HgCd4Te5 (R3m), temperature: 300, mass of: Hg, mass: 65.4 | Boltzmann equation in r2SCAN+rVV10, with Hg's mass set to 65.4 | relative coherence contribution to the lattice thermal conductivity at room temperature (BTE, r2SCAN, one element's mass changed): 6.59 % | Γ_4ph/Γ_total of heat-carrying phonons at room temperature (r2SCAN, BTE, mass of one element changed): 41.8 % | mean free path above which phonons carry half of the heat at room temperature (Boltzmann transport equation, r²SCAN, altered mass for one element): 47.3 nm | a-axis lattice thermal conductivity κ_lat at room temperature with mass substitution on one element (r2SCAN, phonon BTE): 2.35 W m-1 K-1 | phonon thermal conductivity along the b axis at room temperature from r²SCAN Boltzmann transport calculations with the mass of one atomic species modified: 2.35 W m-1 K-1 | r²SCAN Boltzmann transport lattice thermal conductivity κ_lat along c at room temperature with an artificial mass for one element: 1.94 W m-1 K-1
B6TeO12 (Pnnm), temperature: 300, mass of: B, mass: 27.0 | Boltzmann equation in r2SCAN, with B's mass set to 27 | relative coherence contribution to the lattice thermal conductivity at room temperature (BTE, r2SCAN, one element's mass changed): 1.10 % | Γ_4ph/Γ_total of heat-carrying phonons at room temperature (r2SCAN, BTE, mass of one element changed): 2.3 % | mean free path above which phonons carry half of the heat at room temperature (Boltzmann transport equation, r²SCAN, altered mass for one element): 161.8 nm | a-axis lattice thermal conductivity κ_lat at room temperature with mass substitution on one element (r2SCAN, phonon BTE): 26.61 W m-1 K-1 | phonon thermal conductivity along the b axis at room temperature from r²SCAN Boltzmann transport calculations with the mass of one atomic species modified: 35.47 W m-1 K-1 | r²SCAN Boltzmann transport lattice thermal conductivity κ_lat along c at room temperature with an artificial mass for one element: 28.13 W m-1 K-1
GaSiAsSe (P-6m2), temperature: 300, mass of: Ga, mass: 24.0 | Boltzmann equation in r2SCAN+D4, with Ga's mass set to 24 | relative coherence contribution to the lattice thermal conductivity at room temperature (BTE, r2SCAN, one element's mass changed): 0.09 % | Γ_4ph/Γ_total of heat-carrying phonons at room temperature (r2SCAN, BTE, mass of one element changed): 13.0 % | mean free path above which phonons carry half of the heat at room temperature (Boltzmann transport equation, r²SCAN, altered mass for one element): 162.0 nm | a-axis lattice thermal conductivity κ_lat at room temperature with mass substitution on one element (r2SCAN, phonon BTE): 64.28 W m-1 K-1 | phonon thermal conductivity along the b axis at room temperature from r²SCAN Boltzmann transport calculations with the mass of one atomic species modified: 64.28 W m-1 K-1 | r²SCAN Boltzmann transport lattice thermal conductivity κ_lat along c at room temperature with an artificial mass for one element: 1.53 W m-1 K-1
Mg2InPN4 (Pmn2_1), temperature: 300, mass of: In, mass: 24.3 | Boltzmann equation in r2SCAN, with In's mass set to 24.3 | relative coherence contribution to the lattice thermal conductivity at room temperature (BTE, r2SCAN, one element's mass changed): 0.67 % | Γ_4ph/Γ_total of heat-carrying phonons at room temperature (r2SCAN, BTE, mass of one element changed): 2.2 % | mean free path above which phonons carry half of the heat at room temperature (Boltzmann transport equation, r²SCAN, altered mass for one element): 145.5 nm | a-axis lattice thermal conductivity κ_lat at room temperature with mass substitution on one element (r2SCAN, phonon BTE): 48.94 W m-1 K-1 | phonon thermal conductivity along the b axis at room temperature from r²SCAN Boltzmann transport calculations with the mass of one atomic species modified: 36.84 W m-1 K-1 | r²SCAN Boltzmann transport lattice thermal conductivity κ_lat along c at room temperature with an artificial mass for one element: 53.53 W m-1 K-1
In2AsP (I-42d), temperature: 300, mass of: In, mass: 70.6 | Boltzmann equation in r2SCAN+rVV10, with In's mass set to 70.6 | relative coherence contribution to the lattice thermal conductivity at room temperature (BTE, r2SCAN, one element's mass changed): 1.17 % | Γ_4ph/Γ_total of heat-carrying phonons at room temperature (r2SCAN, BTE, mass of one element changed): 14.5 % | mean free path above which phonons carry half of the heat at room temperature (Boltzmann transport equation, r²SCAN, altered mass for one element): 445.8 nm | a-axis lattice thermal conductivity κ_lat at room temperature with mass substitution on one element (r2SCAN, phonon BTE): 23.77 W m-1 K-1 | phonon thermal conductivity along the b axis at room temperature from r²SCAN Boltzmann transport calculations with the mass of one atomic species modified: 23.77 W m-1 K-1 | r²SCAN Boltzmann transport lattice thermal conductivity κ_lat along c at room temperature with an artificial mass for one element: 22.50 W m-1 K-1